At the PET-OMAD-S (machine-learned potential) level, LaZnAl2Ge [I4mm] shows a volume of the unit cell of 193.6 Å³ and a number of atoms in the cell of 10.